First-principles data

formula, symmetry, system, method, remark, result
PtAs(101̄0) slab, P6₃/mmc, film thickness 13.4 Å, r2SCAN+D3(BJ), -, work function φ 4.93 eV
AlB2-type CrB2, P6/mmm, -, r2SCAN+rVV10, in its own antiferromagnetic order, total magnetic moment per atom 0.00 μ_B/atom
C₄H₂ON₃ClF₆, P1̄, -, r2SCAN+D4, -, total magnetic moment per atom 0.00 μ_B/atom
Sc₂OSe₂, C2/m, -, r²SCAN, -, mean Sc Bader volume 10.2 Å^3; mean O Bader volume 15.5 Å^3; mean Se Bader volume 32.7 Å^3
BiPd₆Cr, P4/mmm, -, r²SCAN, -, volume scaling exponent of the magnetic moment 0.50; bulk modulus 154 GPa
Zr4Ti2In3C3, C2/c, -, r²SCAN, -, Ti-site V_zz 3.18 ×10²¹ V/m²; asymmetry parameter of the electric field gradient at Ti 0.14; magnitude of the Ti quadrupole coupling constant 19.0 MHz; highest nuclear quadrupole resonance frequency of titanium 4.06 MHz
La2Rh4InGe3, P-4m2, -, r²SCAN, "metallic, and in good metals electrons carry most of the heat", "bulk modulus divided by modulus of rigidity 3.54; longitudinal sound velocity 4.56 km s⁻¹; S-wave velocity V_S 2.07 km s⁻¹; average elastic wave velocity v_m 2.33 km s⁻¹; Debye temperature 259 K; κ_L,min 0.67 W m-1 K-1"
Sc₂SeO₆, P321, temp. 300 K, r²SCAN, -, a-axis κ_ph within one 100 nm crystallite 3.3 W m-1 K-1; intragranular κ_lat along the b axis (grain size 100 nm) 3.3 W m-1 K-1; c-axis lattice thermal conductivity of a single 100 nm grain 4.6 W m-1 K-1
ScBr2I, C2/m, -, rVV10, -, reciprocal of the direction-averaged inverse hole effective mass 0.663 m₀; modulus of rigidity (Hill average) 8.14 GPa; VRH-averaged elastic modulus E 21.21 GPa; Poisson's ratio (Voigt–Reuss–Hill average) 0.303
orthorhombic Ca₂Si, -, -, r2SCAN + SOC, "The undoped crystal's own electrons and holes change the coefficient by 10 μV/K or more up to 10¹⁸ per cm³ at 600 K and up to 10¹⁹ at 900 K, and the second set's often at heavier doping and lower temperature too. Those values, of which some even have their sign reversed, hang on the gap, and on giving electrons and holes the same relaxation time. r2SCAN usually makes a gap too narrow. HSE06 gives these bands a gap of 0.71 eV", "Seebeck coefficient S (undoped, DOS scattering, 300 K) -703 μV K⁻¹; Seebeck coefficient S (undoped, DOS scattering, 600 K) -382 μV K⁻¹; Seebeck coefficient S (undoped, DOS scattering, 900 K) -258 μV K⁻¹"
famatinite Cu3SbS4, I-42m, -, r²SCAN, -, ∂P_a/∂T at constant strain at 300 K 2.6 MPa/K; temperature derivative of thermal pressure in the b direction at 300 K 2.6 MPa/K; temperature derivative of thermal pressure in the c direction at 300 K 2.6 MPa/K
ZnPt₂TiCa, I4̄m2, -, r²SCAN, -, imaginary part of the dielectric constant due to interband transitions at 3 eV 16; imaginary part of the dielectric constant due to interband transitions at 5 eV 8.2
SnVO₂, R3̄m, "Pb on the Sn site (Pb_Sn), with 14.3% lead", r²SCAN, -, N(E) within ~0.4 eV of E_F 0.391 states/eV per atom; DOS spin polarization near E_F 72.28 %; net spin magnetization integrated over the cell 13.45 μB; maximum site-projected spin moment 1.641 μB
Ga₂Ni₂Ge(011̄3) slab, P3̄m1, treated as non-magnetic, r²SCAN, -, surface energy per unit area 1.10 J m⁻²
Na3CmF8, I4/mmm, -, r²SCAN, -, width of the hyperbolic frequency range 0.31 eV; interband ε_2 averaged over 800–2500 nm 1.8
SnSb₂O₆, C2/c, -, DFT-LDA, -, ΔE_f -1.56 eV atom⁻¹
Ra₃SiO₅, I4/mcm, -, r²SCAN, -, n-type DOS effective mass 0.32 m₀; effective density of states at the conduction band edge at 300 K 4.5e+18 cm⁻³; spacing of the two lowest CBs 0.50 eV; hole effective mass m_p* 1.2 m₀; hole DOS mass m_dh 5.9 m₀; effective DOS N_v (T = 300 K) 3.6e+20 cm⁻³
Pt₃Zn₃Ta₂, Pmm2, superlattice with 1/1 periodicity, r²SCAN, -, calculated density 15.43 g/cm3; mean nearest-neighbour (NN) spacing 2.687 Å; a-axis lattice constant 2.858 Å; b 9.062 Å; unit-cell edge length c 4.750 Å; average distance d_avg from Zn to the 12 nearest atoms 2.796 Å
V₃Ta₂B₆, Cmmm, -, r²SCAN, -, ΔE_f -0.83 eV atom⁻¹
GeV₄Se₄S₄, F4̄3m, -, r2SCAN + SOC, -, m_orb(V) for M ∥ c -0.018 μB; V orbital moment for magnetization along the a axis -0.021 μB
Nb₃ZrO₆, R3̄, positive charge carriers (holes), HSE06 + SOC, -, thermopower at 300 K for a doping level of 1e+18 cm⁻³ 624 μV K⁻¹; thermopower at 300 K for a doping level of 1e+19 cm⁻³ 426 μV K⁻¹; thermopower at 300 K for a doping level of 1e+20 cm⁻³ 233 μV K⁻¹; thermopower at 300 K for a doping level of 1e+21 cm⁻³ 75 μV K⁻¹
SnCoCuSe₄, Imma, -, MACE-MPA-0 (machine-learned potential), -, bulk modulus K 65 GPa
Pt₂SnHfS₈, P1, "neutral S self-interstitial (Sᵢ), 24-atom supercell, elemental reference states", MACE-MPA-0 (machine-learned potential), doubtful: it includes the strain energy of another functional's geometry, formation enthalpy 1.63 eV
VMn₂SbO₆, P2₁/c, -, HSE, -, computed band gap 3.13 eV